Calculated properties

Q: What does r2SCAN+rVV10 give for a film of Pd2Si(11-21) (P-62m) on Ga2O3(01-12) (R-3c)?
A: The shortest distance across is 1.68 Å and the interface dipole is 0.49 eV.

Q: What does r2SCAN+rVV10 give for Pm-3m FeCo(110) on R-3m SrCN2(01-12)?
A: The shortest distance across is 2.02 Å and the interface dipole is 2.61 eV.

Task: estimate the r2SCAN+rVV10 result for a film of Nb5N6(10-12) (P6_3/mcm) on AlF3(01-12) (R-3c).
Answer: shortest distance across 1.95 Å and interface dipole -2.48 eV

Q: What does r2SCAN+rVV10 give for a film of Ag(110) (Fm-3m) on TiS3(001) (P2_1/m)?
A: The shortest distance across is 2.57 Å and the interface dipole is -0.76 eV.

Q: What does r2SCAN+rVV10 give for a film of TiSi(110) (Pnma) on K2S(110) (Fm-3m)?
A: The shortest distance across is 2.39 Å and the interface dipole is 2.15 eV.

Task: estimate the r2SCAN+rVV10 result for a film of Ti(0001) (P6_3/mmc) on Cs2O(0001) (R-3m), coincidence cell 2.
Answer: shortest distance across 4.00 Å and interface dipole 2.85 eV

Task: estimate the r2SCAN+rVV10 result for a film of Zn(0001) (P6_3/mmc) on YVO4(100) (I4_1/amd).
Answer: shortest distance across 2.09 Å and interface dipole -0.16 eV

Task: estimate the r2SCAN+rVV10 result for F-43m BP(110) on Fd-3m C(110).
Answer: shortest distance across 1.61 Å

Q: What does r2SCAN+rVV10 give for a film of Au(100) (Fm-3m) on ZnGa2Te4(100) (I-4)?
A: The shortest distance across is 2.54 Å and the interface dipole is -0.0909 eV.

Q: What does r2SCAN+rVV10 give for P63/mmc V2AlC(0001) on Pnnm FeSe2(001)?
A: The shortest distance across is 2.28 Å and the interface dipole is 0.28 eV.

Task: estimate the r2SCAN+rVV10 result for a film of LaZn5(0001) (P6/mmm) on HfO2(111) (Fm-3m).
Answer: shortest distance across 2.35 Å and interface dipole 0.33 eV

Q: What does r2SCAN+rVV10 give for a film of SiO2(100) (I-42d) on ScNiSb(110) (F-43m)?
A: The shortest distance across is 1.94 Å.

Task: estimate the r2SCAN+rVV10 result for a film of VN(100) (Fm-3m) on CaO(100) (Fm-3m).
Answer: shortest distance across 2.31 Å and interface dipole 1.70 eV

Q: What does r2SCAN+rVV10 give for a film of TiAl3(112) (I4/mmm) on MgB7(011) (Imma)?
A: The shortest distance across is 2.18 Å and the interface dipole is -0.62 eV.

Q: What does r2SCAN+rVV10 give for a film of Ni2Si(100) (Pnma) on SiO2(110) (I-42d)?
A: The shortest distance across is 1.68 Å.

Task: estimate the r2SCAN+rVV10 result for a film of YSi2(10-10) (P6/mmm) on RuP2(101) (Pnnm).
Answer: shortest distance across 2.24 Å and interface dipole -0.26 eV

Task: estimate the r2SCAN+rVV10 result for a film of NdSe(100) (Fm-3m) on BaZnOS(010) (Cmcm).
Answer: shortest distance across 2.95 Å and interface dipole -0.59 eV

Q: What does r2SCAN+rVV10 give for Fm-3m Rh(100) on I41/a AgTcO4(001)?
A: The shortest distance across is 2.00 Å and the interface dipole is -0.44 eV.

Q: What does r2SCAN+rVV10 give for a film of AuZn(100) (Pm-3m) on MgO(100) (Fm-3m)?
A: The shortest distance across is 2.13 Å and the interface dipole is 1.73 eV.

Task: estimate the r2SCAN+rVV10 result for a film of Pt(110) (Fm-3m) on La2O3(110) (Ia-3).
Answer: shortest distance across 2.06 Å and interface dipole 3.13 eV

Task: estimate the r2SCAN+rVV10 result for a film of NbP(001) (I4_1md) on SrO2(001) (I4/mmm).
Answer: shortest distance across 1.76 Å and interface dipole -0.904 eV

Task: estimate the r2SCAN+rVV10 result for Amm2 BaTiO3(100) on I-4 ZnAl2Se4(100).
Answer: shortest distance across 3.42 Å

Task: estimate the r2SCAN+rVV10 result for a film of RuO2(100) (P4_2/mnm) on Bi4Te3(10-14) (R-3m).
Answer: shortest distance across 2.14 Å and interface dipole 1.52 eV

Task: estimate the r2SCAN+rVV10 result for a film of NdCd(100) (Pm-3m) on WO3(001) (P4/nmm).
Answer: shortest distance across 2.42 Å and interface dipole -2.93 eV